Calculated properties

We ran DFT-PBEsol on a slab model of the (0001) surface of Ni-Sn compound Ni$_{2}$Sn$_{3}$ (about 12 Å thick, with In for the outermost Sn) (remark: doubtful) and found that its DOS within ~0.2 eV of E$_{F}$ is 0.455 states/eV per atom. We ran DFT-r2SCAN on Sr2ScMg3Sn4 [P-4m2] and found that its magnitude of C$_{Q}$(Sc) is 0.368 MHz and its highest Sc NQR frequency is 0.079 MHz. We ran DFT-r2SCAN on Y2Co2Si [C2/c] and found that its orbital-resolved DOS at E$_{F}$ for Y 4d (eV⁻¹ per Y atom) is 0.45, its orbital-resolved DOS at E$_{F}$ for Co 3d (eV⁻¹ per Co atom) is 0.46 and its orbital-resolved DOS at E$_{F}$ for Si 3p (eV⁻¹ per Si atom) is 0.20. When cubic Sr$_{8}$AsN$_{4}$ [F-43m, #216] is calculated with r2SCAN+rVV10, the Bader volume averaged over Sr sites is 23.5 Å³, the Bader volume averaged over As sites is 59.2 Å³ and the Bader volume averaged over N sites is 24.7 Å³. We ran r2SCAN+rVV10 on C9H7NO2 [P21] and found that its energy separation between the two highest valence bands is 0.00 eV. When BaScF6 [R-3m] is calculated with DFT-r2SCAN, the Ba 5p orbital occupancy per atom is 6.0, the mean energy of the filled barium 5p states measured from the Fermi level is -8.14 eV, the Sc 3d orbital occupancy per atom is 1.0, the mean energy of the filled scandium 3d states measured from the Fermi level is -2.01 eV, the F 2p orbital occupancy per atom is 5.6 and the mean energy of the filled fluorine 2p states measured from the Fermi level is -1.35 eV. When PbSbS2Cl [P21/m] is calculated with r2SCAN+rVV10, the volume is 27.0 Å3/atom. When orthorhombic tungsten rhenium cobalt phosphide (WReCo$_{2}$P$_{2}$) [Pmn2$_{1}$, #31] is calculated with DFT-r2SCAN, the modulus of elasticity in shear is 129 GPa and the Young's modulus E is 337 GPa.